crystal, symmetry, method, remark, result
NaCdAs, "Pnma, orthorhombic", HSE06+SOC, -, "S_c (undoped, 300 K) -243 μV/K; S_c (undoped, 600 K) -150 μV/K; S_c (undoped, 900 K) -125 μV/K"
Zr3Pd4As4, "Pm, monoclinic", r2SCAN+SOC, "The undoped crystal's own electrons and holes change the coefficient by 10 μV/K or more up to 10²⁰ per cm³ at 300 K, up to 10²¹ at 600 K and up to 10²¹ at 900 K, and the second set's often at heavier doping and lower temperature too. Those values, of which some even have their sign reversed, hang on the overlap, and on giving electrons and holes the same relaxation time. r2SCAN can close a real gap. HSE06 gives these bands no gap", Seebeck coefficient α at 300 K without doping -3 μV/K; Seebeck coefficient α at 600 K without doping 2 μV/K; Seebeck coefficient α at 900 K without doping 6 μV/K
SrAg2GeSe2S2, "C2, monoclinic", r2SCAN+SOC, "The undoped crystal's own electrons and holes change the coefficient by 10 μV/K or more up to 10¹⁸ per cm³ at 900 K, and the second set's often at heavier doping and lower temperature too. Those values hang on the gap, and on giving electrons and holes the same relaxation time. r2SCAN usually makes a gap too narrow. HSE06 gives these bands a gap of 1.09 eV", Seebeck coefficient α at 300 K without doping -231 μV/K; Seebeck coefficient α at 600 K without doping -98 μV/K; Seebeck coefficient α at 900 K without doping -53 μV/K
BaPt4As6, "C2/c, monoclinic", HSE06+SOC, -, Seebeck coefficient α at 900 K without doping -84 μV/K